According to r²SCAN+rVV10, Y5CoTe4 (space group I4/m) has a bulk over shear modulus of 1.59, a longitudinal sound speed of 4.15 km/s, a transverse sound speed of 2.43 km/s, a mean sound speed of 2.69 km/s, a Debye temperature of 263 K and a minimum lattice thermal conductivity of 0.54 W/(m K).